Computed values

LaCdPO [R-3m] by r2SCAN with spin–orbit coupling => spin-orbit-induced spin splitting in the valence band 0.00 meV, VB spin-splitting coefficient α 0.00 eV Å, energy separation of the spin-split conduction bands 0.00 meV, CB spin-splitting coefficient α 0.00 eV Å
rhombohedral K4La3BiS8 [R-3m] by r2SCAN with spin–orbit coupling => spin-orbit-induced spin splitting in the valence band 0.00 meV, VB spin-splitting coefficient α 0.00 eV Å, energy separation of the spin-split conduction bands 0.00 meV, CB spin-splitting coefficient α 0.00 eV Å
hexagonal hydrogen (H) [P6_3/mmc] by r2SCAN with spin–orbit coupling => spin-orbit-induced spin splitting in the valence band 0.00 meV, VB spin-splitting coefficient α 0.00 eV Å, energy separation of the spin-split conduction bands 0.00 meV, CB spin-splitting coefficient α 0.00 eV Å
C8H11N5 [P-1] by r2SCAN with spin–orbit coupling => spin-orbit-induced spin splitting in the valence band 0.00 meV, VB spin-splitting coefficient α 0.00 eV Å, energy separation of the spin-split conduction bands 0.00 meV, CB spin-splitting coefficient α 0.00 eV Å
C16H15NO [P1] by r2SCAN with spin–orbit coupling => spin-orbit-induced spin splitting in the valence band 0.00 meV, energy separation of the spin-split conduction bands 0.00 meV
monoclinic Rh2TeSeBr2 [Cm] by r2SCAN with spin–orbit coupling => spin-orbit-induced spin splitting in the valence band 32 meV, energy separation of the spin-split conduction bands 4 meV, CB spin-splitting coefficient α 0.27 eV Å
rhombohedral ThZnPN [R-3m] by r2SCAN with spin–orbit coupling => spin-orbit-induced spin splitting in the valence band 0.00 meV, VB spin-splitting coefficient α 0.00 eV Å, energy separation of the spin-split conduction bands 0.00 meV, CB spin-splitting coefficient α 0.00 eV Å
trigonal CsNaPbCl6 [P312] by r2SCAN with spin–orbit coupling => spin-orbit-induced spin splitting in the valence band 21 meV, energy separation of the spin-split conduction bands 0.00 meV